DFT results

| crystal | space group | method | result |
|---|---|---|---|
| Al2 As1 In4 Sb5 | P3m1 | AM05 | cell volume V (12 atoms) 382.7 Å³; volume per atom 31.90 Å³ |
| CuPt-ordered InGaP2 | R3m | CHGNet 0.3.0 (machine-learned potential) | cell volume V (hexagonal axes) 277.4 Å³; number of formula units Z 3; volume per atom 23.11 Å³ |
| In1 Nb1 O4 | Cmmm | SevenNet-l3i5+D3(BJ) (machine-learned potential) | cell volume V (12 atoms) 152.0 Å³; volume per atom 12.67 Å³ |
| N1 P1 Ti2 | Pnma | r2SCAN+rVV10 | cell volume V (Z = 4) 203.2 Å³ |
| Lu4 Se3 Si1 | I4/mmm | r2SCAN | cell volume V (16 atoms) 361.4 Å³ |
| B2 ZrCo | Pm-3m | B3LYP | cell volume V (Z = 1) 34.64 Å³ |
| Al5 As1 Sb4 | Cm | PBEsol | cell volume V 556.0 Å³; number of formula units Z 2 |
| Br1 H1 La1 | R-3m | r2SCAN+rVV10 | cell volume V (hexagonal axes) 437.0 Å³; number of atoms in the cell 18; volume per atom 24.28 Å³ |
| Cl6 Cr1 In1 Tl2 | R-3 | r2SCAN+U+rVV10 | cell volume V (hexagonal axes, Z = 3) 818.1 Å³ |
| Ga1 Nb2 Ni3 | P6_3/mmc | PBE | cell volume V 163.0 Å³; number of atoms in the cell 12; volume per atom 13.58 Å³ |
| HfFeSi2 | Pbam | r2SCAN | cell volume V (48 atoms) 671.5 Å³ |
| Sb8 Sm5 Th3 | R-3m | r2SCAN+rVV10 | cell volume V (hexagonal axes, Z = 3) 1512 Å³ |